Computed values

## thorium oxide telluride (P4/nmm), temperature: 600, bands: hse06, doping: 20
Boltzmann transport at a constant relaxation time (r²SCAN's bands fitted to HSE06's, with spin-orbit coupling) results
S (p-type, 10²⁰ cm⁻³, 600 K, constant τ): 96 μV K⁻¹
hole conductivity effective mass m*c (p = 10²⁰ cm⁻³, T = 600 K): 0.45 m_e
complexity factor (p-type, 10²⁰ carriers/cm³, 600 K): 0.8
p-type PF_max (600 K, τ = 10 fs): 6.2 μW/(cm K²)
p-type PF_max (best axis, 600 K, τ = 10 fs): 7.8 μW/(cm K²)
p-type PF_best/PF_worst at 600 K and the optimal doping for the best axis: 2.8